First-principles data

Task: estimate the r2SCAN+U result for RbBaBiF6 (Cc, monoclinic).
Answer: conventional cell volume (36 atoms) 672.5 Å³

Q: What does DFT-r2SCAN give for Hf3FeNi2 (Cmmm, orthorhombic)?
A: The conventional cell volume is 379.9 Å³ and the number of atoms in the cell is 24.

Task: estimate the DFT-r2SCAN result for Ta2O5 (C2/m, monoclinic) (remark: doubtful: a label or description may not fit the structure that was computed).
Answer: conventional cell volume (Z = 2) 245.2 Å³ and volume per atom 17.52 Å³

Task: estimate the DFT (LDA) result for Al4Si2SeS (I-4, tetragonal).
Answer: conventional cell volume 352.1 Å³ and number of formula units Z 2

Q: What does DFT-r2SCAN give for NaHfZr2O6 (Cm, monoclinic)?
A: The conventional cell volume (20 atoms) is 255.4 Å³.

Q: What does DFT-r2SCAN give for Zr6Ta2WTc7C8 (Pmm2, orthorhombic)?
A: The conventional cell volume (24 atoms) is 318.0 Å³ and the volume per atom is 13.25 Å³.

Q: What does DFT-r2SCAN give for TmHg (Pm-3m, cubic)?
A: The conventional cell volume (2 atoms) is 48.18 Å³ and the volume per atom is 24.09 Å³.

Q: What does r2SCAN+D4 give for Mo (Im-3m)?
A: The conventional cell volume is 31.08 Å³, the number of atoms in the cell is 2 and the volume per atom is 15.54 Å³.

Task: estimate the DFT-r2SCAN result for Ba2F2ClBr (P4mm, tetragonal).
Answer: conventional cell volume (6 atoms) 146.6 Å³ and volume per atom 24.43 Å³

Task: estimate the DFT-r2SCAN result for Hg2Zr5N4 (R-3m).
Answer: conventional cell volume (hexagonal axes) 487.7 Å³ and number of formula units Z 3

Q: What does PET-OMAD-S (machine-learned potential) give for hcp Re (P63/mmc)?
A: The conventional cell volume is 29.12 Å³ and the number of atoms in the cell is 2.

Q: What does vdW-DF2 give for Ta2Co2AlAs (I-42d)?
A: The conventional cell volume (24 atoms) is 399.5 Å³.

Task: estimate the DFT-r2SCAN result for TiCu2P2 (P-3m1, trigonal).
Answer: conventional cell volume 71.25 Å³ and number of formula units Z 1

Task: estimate the DFT-r2SCAN result for Cs2PtCl2Br2 (Pmm2, orthorhombic).
Answer: conventional cell volume 278.9 Å³ and number of atoms in the cell 7

Q: What does DFT-r2SCAN give for CoTl8O (P4/nmm, tetragonal)?
A: The conventional cell volume (20 atoms) is 536.2 Å³.

Task: estimate the DFT-PBE result for spinel CuCr2Se4.
Answer: conventional cell volume 1127 Å³ and number of atoms in the cell 56

Q: What does DFT-r2SCAN give for Cs8Ta7SbF48 (R3)?
A: The conventional cell volume (hexagonal axes) is 3719 Å³ and the number of atoms in the cell is 192.

Q: What does DFT-r2SCAN give for Cu3Pd13S7 (R3m, rhombohedral)?
A: The conventional cell volume (hexagonal axes) is 1062 Å³ and the number of formula units Z is 3.

Q: What does SCAN+rVV10 give for GaSeF (C2/m)?
A: The conventional cell volume (Z = 4) is 228.5 Å³ and the volume per atom is 19.04 Å³.

Task: estimate the DFT-r2SCAN result for MnVO4 (I41md, tetragonal).
Answer: conventional cell volume 228.5 Å³ and number of formula units Z 4

Task: estimate the SevenNet-0 (machine-learned potential) result for PbSnF4 (Amm2, orthorhombic).
Answer: conventional cell volume 218.4 Å³ and number of formula units Z 2

Task: estimate the r2SCAN+U result for CaLaFeO4 (P4/nmm, tetragonal).
Answer: conventional cell volume (14 atoms) 183.5 Å³

Q: What does DFT-r2SCAN give for HfPd2 (I4/mmm, tetragonal)?
A: The conventional cell volume is 101.0 Å³ and the number of atoms in the cell is 6.

Task: estimate the DFT-r2SCAN result for HfIr2Zn (Fm-3m).
Answer: conventional cell volume (16 atoms) 246.4 Å³

Q: What does PET-MAD-S 1.6 (machine-learned potential) give for MgSrF2 (R-3m)?
A: The conventional cell volume (hexagonal axes) is 217.4 Å³ and the number of formula units Z is 3.

Q: What does DFT-PBEsol give for CGeSi4 (P3m1, trigonal)?
A: The conventional cell volume (Z = 1) is 101.5 Å³ and the volume per atom is 16.91 Å³.

Task: estimate the PET-OMAD-S (machine-learned potential) result for NaAuSe (P63/mmc, hexagonal).
Answer: conventional cell volume (6 atoms) 135.2 Å³

Q: What does DFT-r2SCAN give for Zr6Ti2Re (C2/m, monoclinic)?
A: The conventional cell volume is 375.5 Å³ and the number of atoms in the cell is 18.

Task: estimate the PET-OMat-S (machine-learned potential) result for monoclinic Ba2BiSbO6.
Answer: conventional cell volume 325.2 Å³ and number of formula units Z 2

Q: What does DFT-PBEsol give for Ru2PtPd2Ni3 (Pmm2)?
A: The conventional cell volume is 102.5 Å³ and the number of atoms in the cell is 8.

Q: What does DFT-r2SCAN give for Ba5Ag4Zn (P4/mmm, tetragonal)?
A: The conventional cell volume (Z = 1) is 339.6 Å³.

Q: What does PW91 give for K10N3I (P-6m2, hexagonal)?
A: The conventional cell volume is 516.8 Å³ and the number of formula units Z is 1.